Simulation summary

According to r2SCAN+rVV10, LaPdO₃ (Pnma, No. 62) has a unit cell volume (Z = 4) of 257.6 Å³. According to DFT (r2SCAN), Rh₂NiSb (I4/mmm, No. 139) has a cell volume V of 115.4 Å³ and a number of atoms in the cell of 8. According to DFT-PBEsol, cubic double perovskite Sr₂NiMoO₆ has a volume of the unit cell (Z = 4) of 475.3 Å³. According to r2SCAN+rVV10, RbRh2As2 (I4/mmm) has a unit cell volume (10 atoms) of 221.0 Å³. At the DFT-PBE level, GeSn₃Si₂N₈ (Pm, No. 6) shows a unit cell volume of 196.8 Å³ and a number of formula units Z of 1. At the DFT (r2SCAN) level, BiSbO₅ (P2₁2₁2₁, No. 19) shows a cell volume V (28 atoms) of 427.6 Å³. According to DFT-PBE, La₂PdSi₆ (Amm2, No. 38) has a unit cell volume (18 atoms) of 372.4 Å³. According to rev-vdW-DF2, Zr₂TiTe₆ (C2/m, No. 12) has a volume of the unit cell (18 atoms) of 539.2 Å³ and a volume per atom of 29.96 Å³. According to DFT-PBE, Cs₂AgInCl₆ double perovskite has a cell volume (40 atoms) of 1219 Å³ and a volume per atom of 30.47 Å³. At the DFT (r2SCAN) level, Be₂GaSi₂N₅ (C222₁, No. 20) shows a unit-cell volume (Z = 4) of 357.2 Å³ and a volume per atom of 8.930 Å³. At the DFT (r2SCAN) level, ScRuGa (Cmcm, No. 63) shows a unit-cell volume of 200.7 Å³ and a number of formula units Z of 4. According to DFT-PBEsol, α-PbO2-type GeO₂ has a unit-cell volume (12 atoms) of 114.5 Å³.